{"compound": "AlAu₅", "space_group": "C2/m", "method": "r²SCAN", "unscreened plasma energy of free electrons [eV]": 7.40, "least unscreened plasma energy over polarisations [eV]": 6.81, "plasmonic quality −ε1/ε2 at 633 nm": 1.6, "sunlight absorbed by an opaque piece [%]": 24, "daylight through a 10 nm film [%]": 38, "width of hyperbolic range [eV]": 0.00}
{"compound": "CdGa2Se2S2", "space_group": "C2", "method": "r2SCAN+rVV10", "shear modulus [GPa]": 23, "Young's modulus [GPa]": 58}
{"compound": "SnCu₄Sr₂Sb₃", "space_group": "P4̄m2", "method": "r²SCAN", "elastic constant (C11) [GPa]": 94.2, "elastic constant (C12) [GPa]": 52.7, "elastic constant (C13) [GPa]": 51.4, "elastic constant (C33) [GPa]": 103, "elastic constant (C66) [GPa]": 35.4}
{"compound": "La2IrAu", "space_group": "R-3m", "method": "r²SCAN", "elastic constant (C11) [GPa]": 103, "elastic constant (C12) [GPa]": 48.0, "elastic constant (C13) [GPa]": 51.2, "elastic constant (C33) [GPa]": 82.9, "elastic constant (C44) [GPa]": 33.2, "elastic constant (C14) [GPa]": 11.3}
{"compound": "LaYZr2O7", "space_group": "Imma", "method": "r²SCAN", "remark": "has imaginary modes; without LO-TO splitting", "top optical phonon [cm-1]": 763}
{"compound": "In₆AgSc₅", "space_group": "Immm", "method": "r²SCAN", "mean Bader basin volume (Sc) [Å³]": 13.5, "mean Bader basin volume (Ag) [Å³]": 22.5, "mean Bader basin volume (In) [Å³]": 29.0}
{"compound": "C₁₈H₂₈N₂O₉", "space_group": "C2", "method": "r2SCAN+rVV10", "electrons per atom (filled shells, N 2p)": 3.9, "band centre from the valence band top (filled shells, N 2p) [eV]": -7.04}
{"compound": "K₂Be(SeO₄)₂·2H₂O(100) surface", "space_group": "P2₁/c", "system": "terminated by O over O and H", "method": "r²SCAN", "filled surface states above valence top [eV]": 0.56, "tensile surface stress averaged over directions [N/m]": 0.2}
{"compound": "Cu₂RhAu", "space_group": "P4/mmm", "method": "OFR2", "density of states within about 0.2 eV of the Fermi level [states/eV per atom]": 0.751, "mean Fermi velocity [10⁵ m/s]": 3.439}
{"compound": "Co₅YGe₃", "space_group": "Cmcm", "method": "r²SCAN", "volume [Å³/atom]": 15}
{"compound": "Sc2CoNi3", "space_group": "R-3m", "method": "r²SCAN", "quadrupole coupling size (Co) [MHz]": 19.0, "highest NQR line (Co) [MHz]": 4.08, "field gradient Vzz (Ni) [×10²¹ V/m²]": -2.95, "field gradient's asymmetry (Ni)": 0.77, "quadrupole coupling size (Ni) [MHz]": 11.6, "highest NQR line (Ni) [MHz]": 6.33}
{"compound": "SnCdCu₂Te₄", "space_group": "I4̄2m", "method": "r2SCAN + SOC", "remark": "The undoped crystal's own electrons and holes change the coefficient by 10 μV/K or more up to 10¹⁹ per cm³ at 300 K, up to 10²⁰ at 600 K and up to 10²⁰ at 900 K, and the second set's often at heavier doping and lower temperature too. Those values, of which some even have their sign reversed, hang on the gap, and on giving electrons and holes the same relaxation time. r2SCAN usually makes a gap too narrow. HSE06 gives these bands a gap of 0.51 eV", "undoped Seebeck coefficient with scattering by density of states (900 K) [μV/K]": -78}
{"compound": "WLa₆O₁₂", "space_group": "R3̄", "system": "Laᵢ center", "method": "HSE", "transition level above valence band (+3/+2) [eV]": 3.01, "transition level below conduction band (+3/+2) [eV]": 1.56}
{"compound": "GeSi2As3", "space_group": "C2/m", "system": "Si vacancy, site 4i at 0.26 0 0.71", "method": "r2SCAN+rVV10 with HSE06 band edges", "remark": "further charges may be stable", "emission width at 300 K (electron capture at charge 0) [eV]": 0.20}
{"compound": "Zn2InO2(PO4)", "space_group": "C2/c", "system": "holes", "method": "HSE06 + SOC", "Seebeck coefficient at 900 K (doping 1e+18 per cm³) [μV/K]": 830, "Seebeck coefficient at 900 K (doping 1e+19 per cm³) [μV/K]": 631, "Seebeck coefficient at 900 K (doping 1e+20 per cm³) [μV/K]": 433, "Seebeck coefficient at 900 K (doping 1e+21 per cm³) [μV/K]": 237}
{"compound": "lapieite (NiCuSbS₃)", "method": "r2SCAN shifted to the HSE06 gap", "calculated onset above band gap [eV]": 0.21, "onset of direct absorption at 10 per μm [eV]": 1.77, "direct absorption at 589 nm [per μm]": 50, "efficiency of an ideal solar cell 0.5 μm thick by direct absorption [%]": 27.7}
{"compound": "BiBaBSe₄", "space_group": "P2₁/m", "method": "HSE", "calculated least direct gap [eV]": 1.89, "calculated band gap with spin-orbit coupling [eV]": 1.45, "calculated least direct gap with spin-orbit coupling [eV]": 1.58}
{"compound": "NaPuP₂O₈", "space_group": "C2/m", "method": "r²SCAN", "energy of formation [eV/atom]": -2.5}
{"compound": "In₃Na", "space_group": "I4/mmm", "method": "r²SCAN", "lowest optical phonon at the zone centre (negative if imaginary) [cm⁻¹]": 69.52}
{"compound": "Y₃CBi", "space_group": "Cmmm", "method": "r²SCAN", "shear modulus [GPa]": 45.9, "Young's modulus [GPa]": 113, "Poisson ratio": 0.23, "density [g/cm³]": 6.66, "hydrostatic bulk modulus [GPa]": 70.5, "universal anisotropy index": 0.36}
{"compound": "Ni2AuSn2", "space_group": "P3m1", "method": "BLYP", "lowest optical phonon at the zone centre (negative if imaginary) [cm⁻¹]": 33.13}
{"compound": "NbHfInO₆", "space_group": "P3̄1c", "method": "r²SCAN", "electron density of states mass [m_e]": 1.5, "effective density of conduction states at 300 K [per cm³]": 4.7e+19, "distance to the next conduction band [eV]": 0.52, "hole mass [m_e]": 2.7, "hole density of states mass [m_e]": 8.3, "effective density of valence states at 300 K [per cm³]": 6e+20}
{"compound": "InBa₂SbO", "space_group": "P2₁/m", "method": "r2SCAN+rVV10", "calculated least direct gap with spin-orbit coupling [eV]": 0.52}
{"compound": "MgMoPoO6", "space_group": "P21212", "method": "r2SCAN+rVV10", "energy above hull [meV/atom]": 36, "cohesive energy [eV/atom]": 5.08, "density [g/cm³]": 6.01, "formation energy with spin-orbit coupling [eV/atom]": -1.971}